First-principles data

Q: What does PET-OMAD-S (machine-learned potential) give for Be [P6<sub>3</sub>/mmc] (pressurized to 4.5 GPa)?
A: The entropy at 298.15 K is 8.332 J/(mol K).
Experiment gives Be (P63/mmc) at ambient pressure a standard entropy of 2.28 cal/(mol K).

Q: What does PET-OMAD-S (machine-learned potential) give for CaMgSi2O6 [R-3]?
A: The entropy at 298.15 K is 127.9 J/(mol K).
In experiments on CaMgSi2O6 (diopside, C2/c), the standard entropy is 143.1 J/(mol K) (298.15 K, calorimetry).

Task: estimate the PBEsol result for hexagonal ZnS.
Answer: entropy at 298.15 K 58.82 J/(mol K)
Experimentally, ZnS (sphalerite, F-43m) has a standard entropy of 57.7 J/(mol K) (298.15 K).

Task: estimate the PET-OMAD-S (machine-learned potential) result for Ga<sub>2</sub>PSb [P-4m2].
Answer: entropy at 298.15 K 132.24 J/(mol K)

Q: What does PET-OMAD-S (machine-learned potential) give for TiWN<sub>2</sub> [P-6m2]?
A: The entropy at 298.15 K is 60.84 J/(mol K).

Q: What does PBEsol give for delta-Al<sub>3</sub>Ni<sub>2</sub>?
A: The entropy at 298.15 K is 117.95 J/(mol K).
When it is measured, the standard entropy is 136.4 J/(mol K) (hexagonal, 298 K).

Q: What does PET-OMAD-S (machine-learned potential) give for RbLaS2 [R-3m]?
A: The entropy at 298.15 K is 161.80 J/(mol K).

Q: What does PET-OMAD-S (machine-learned potential) give for Ti<sub>2</sub>Sn [P6<sub>3</sub>/mmc]?
A: The entropy at 298.15 K is 94.38 J/(mol K).